Computed values

RhTe₂–ML HfSe₂ interface; r2SCAN+rVV10 with HSE06 band edges (remark: this method failed a lab check: a barrier's change between two contacts, against spectra); E_c − E_F at the interface: 0.338 eV; E_F − E_v at the interface: 0.799 eV
Pt(001) bonded to tetragonal zirconia-structured ZrO₂(001); r2SCAN+rVV10 with HSE06 band edges; E_c − E_F at the interface: 2.00 eV
Ni₂In₃/3C-SiC(001) contact; r2SCAN with HSE06 band edges (remark: this method failed its lab check); E_c − E_F at the interface: 0.50 eV; E_F − E_v at the interface: 1.73 eV
V(110) bonded to YAlO₃(100); r2SCAN+rVV10 with HSE06 band edges; E_c − E_F at the interface: 2.47 eV
W₂B/4H-SiC(0001̄) contact; r2SCAN with HSE06 band edges (remark: this method failed its lab check); E_c − E_F at the interface: 1.30 eV; E_F − E_v at the interface: 1.84 eV
Fm-3m Rh(100) on F-43m BN(110); r2SCAN+rVV10 with HSE06 band edges (remark: this method failed a lab check: a barrier's change between two metals on one substrate); E_c − E_F at the interface: 3.28 eV; E_F − E_v at the interface: 2.52 eV
V2C on diamond(110); r2SCAN with HSE06 band edges (remark: this method failed its lab check); E_c − E_F at the interface: 4.13 eV; E_F − E_v at the interface: 1.17 eV
PtSi/Ga₂AsSb(110) contact; r2SCAN with HSE06 band edges (remark: this method failed a lab check: a barrier's change between two contacts on one III–V crystal; this method failed a lab check: a barrier's change between two nitrides or other such compounds on Si or Ge); E_c − E_F at the interface: 0.267 eV; E_F − E_v at the interface: 0.144 eV
film of amorphous Nb₀.₉Si₀.₁O₂.₄₅ on ML MoSe₂; r2SCAN with hybrid band edges (remark: a learned potential made the glass; this method failed its lab check); conduction-band offset ΔE_c (insulator relative to the semiconductor): -0.085 eV; valence-band offset ΔE_v (hole barrier): 3.506 eV
Pb(111)–ML InSe interface; r2SCAN+rVV10 with HSE06 band edges (remark: this method failed a lab check: a barrier's change between two contacts, against spectra); E_c − E_F at the interface: 0.076 eV; E_F − E_v at the interface: 2.336 eV
film of WN(0001) on BaI₂(001); r2SCAN+rVV10 with HSE06 band edges (remark: this method failed a lab check: a barrier's change between two metals on one substrate); E_c − E_F at the interface: 1.00 eV; E_F − E_v at the interface: 2.89 eV
Nb₂CS₂–ML PdSe₂ interface; r2SCAN+rVV10 with HSE06 band edges (remark: this method failed a lab check: a barrier's change between two contacts, against spectra); E_c − E_F at the interface: 1.734 eV; E_F − E_v at the interface: 0.511 eV
P6/mmm MgB2(10-11) on P63/mmc BN(0001); r2SCAN+rVV10 with HSE06 band edges (remark: this method failed a lab check: a barrier's change between two metals on one substrate); E_c − E_F at the interface: 1.94 eV; E_F − E_v at the interface: 3.58 eV
film of VN(100) on Sr₂Ta₂O₇(010); r2SCAN+rVV10 with HSE06 band edges (remark: this method failed a lab check: a barrier's change between two metals on one substrate); E_c − E_F at the interface: 0.00 eV; E_F − E_v at the interface: 4.36 eV
Mo(110) bonded to HfSiO₄(100); r2SCAN+rVV10 with HSE06 band edges; E_c − E_F at the interface: 2.53 eV
I4/mcm Zr2Si(101) on P63mc ZnO(10-10); r2SCAN+rVV10 with HSE06 band edges (remark: this method failed a lab check: a barrier's change between two metals on one substrate); E_c − E_F at the interface: -0.13 eV; E_F − E_v at the interface: 2.66 eV
Fm-3m Au(110) on Fd-3m MgAl2O4(110); r2SCAN+rVV10 with HSE06 band edges (remark: this method failed a lab check: a barrier's change between two metals on one substrate); E_c − E_F at the interface: 3.99 eV; E_F − E_v at the interface: 3.28 eV
NbAu₂/AlN(0001̄) contact; r2SCAN with HSE06 band edges (remark: this method failed its lab check); E_c − E_F at the interface: 2.57 eV; E_F − E_v at the interface: 3.04 eV
monolayer phosphorene on Td-MoTe2; r2SCAN+rVV10 with HSE06 band edges (remark: this method failed a lab check: a barrier's change between two contacts, against spectra); E_c − E_F at the interface: 0.922 eV; E_F − E_v at the interface: 0.595 eV
film of FeNi₃(100) on SrO(100); r2SCAN+rVV10 with HSE06 band edges (remark: this method failed a lab check: a barrier's change between two metals on one substrate); E_c − E_F at the interface: 0.964 eV; E_F − E_v at the interface: 3.81 eV
indium substituting for silicon at the Ag(111)/Si(111) interface, 1.95×10¹⁴ per cm²; DFT-r2SCAN (remark: another sort of site lies lower; a lone dopant may differ; an idealized interface; this method failed its lab check); n-type SBH: 0.59 eV; Schottky barrier height for holes: 0.19 eV
film of TaN(101̄0) [P6̄m2] on Li₂Se(110); r2SCAN+rVV10 with HSE06 band edges (remark: this method failed a lab check: a barrier's change between two metals on one substrate); E_c − E_F at the interface: 2.74 eV; E_F − E_v at the interface: 0.93 eV
film of VB₂(101̄1) on hexagonal Si₃N₄(101̄0); r2SCAN+rVV10 with HSE06 band edges (remark: this method failed a lab check: a barrier's change between two metals on one substrate); E_c − E_F at the interface: 3.11 eV; E_F − E_v at the interface: 2.68 eV
Nb3In on Si(110); r2SCAN with HSE06 band edges (remark: this method failed its lab check); E_c − E_F at the interface: 0.45 eV; E_F − E_v at the interface: 0.67 eV